{"compound": "CrWB2", "space_group": "No. 38", "method": "r2SCAN meta-GGA", "cell volume V (8 atoms) [Å³]": 76.24, "volume per atom [Å³]": 9.530}
{"compound": "PoO2", "space_group": "No. 225", "method": "HSE06 hybrid DFT", "cell volume [Å³]": 159.6, "number of atoms in the cell": 12}
{"compound": "trigonal Se", "method": "r2SCAN+rVV10", "unit cell volume (3 atoms) [Å³]": 80.55}
{"compound": "Sn3In14Mg3Y4N24", "space_group": "No. 143", "method": "r2SCAN meta-GGA", "conventional cell volume (Z = 1) [Å³]": 731.0, "volume per atom [Å³]": 15.23}
{"compound": "HfScH4", "space_group": "No. 166", "method": "DFT (PBEsol)", "volume of the conventional unit cell (hexagonal axes, Z = 3) [Å³]": 154.9, "volume per atom [Å³]": 8.604}
{"compound": "Ti3NbSi4", "space_group": "No. 47", "method": "DFT (PBEsol)", "volume of the unit cell [Å³]": 115.8, "number of formula units Z": 1}
{"compound": "ZnWO4", "space_group": "P2/c", "method": "vdW-DF-cx", "unit-cell volume (12 atoms) [Å³]": 131.6, "volume per atom [Å³]": 10.97}
{"compound": "CdI2-type SiS2", "space_group": "No. 164", "method": "r2SCAN+D4", "volume of the conventional unit cell [Å³]": 54.78, "number of atoms in the cell": 3}
{"compound": "CsKCu2Cd2S4", "space_group": "Cmm2", "method": "DFT-LDA", "unit-cell volume (20 atoms) [Å³]": 462.4}
{"compound": "InAlN2", "space_group": "P3m1", "method": "MACE-MPA-0 (machine-learned potential)", "conventional cell volume [Å³]": 158.6, "number of formula units Z": 3, "volume per atom [Å³]": 13.21}
{"compound": "B2Nb2SO7", "space_group": "No. 8", "method": "MACE-MPA-0 (machine-learned potential)", "volume of the unit cell (Z = 2) [Å³]": 260.9}
{"compound": "Ni4PdPt", "space_group": "No. 216", "method": "r2SCAN meta-GGA", "cell volume [Å³]": 290.2, "number of atoms in the cell": 24, "volume per atom [Å³]": 12.09}